HSE06 predicts that Nb (space group #166) has a unit cell volume (hexagonal axes, 3 atoms) of 53.58 Å³.
PBE gives polar orthorhombic HfO$_{2}$ (space group #29) (remark: doubtful) a unit cell volume (Z = 4) of 136.9 Å³ and a volume per atom of 11.40 Å³.
r2SCAN+rVV10 gives GeF2 (space group I-4) a unit cell volume (Z = 8) of 377.0 Å³ and a volume per atom of 15.71 Å³.
PBEsol gives In2Ga5N6Sb (space group R3m) a unit cell volume (hexagonal axes, Z = 3) of 608.8 Å³.
SevenNet-0 (machine-learned potential) predicts that CuO$_{2}$ (space group #227) has a unit cell volume (48 atoms) of 560.0 Å³.
MACE-MPA-0 (machine-learned potential) gives Rb$_{2}$Ga$_{2}$SiGe (space group #187) a unit cell volume of 179.5 Å³, a number of formula units Z of 1 and a volume per atom of 29.91 Å³.
r2SCAN predicts that PtAlIrO$_{6}$ (space group #163) has a unit cell volume (Z = 2) of 178.7 Å³.
r2SCAN predicts that Sc$_{2}$GeSe$_{4}$ (space group #12) has a unit cell volume (Z = 2) of 342.9 Å³ and a volume per atom of 24.50 Å³.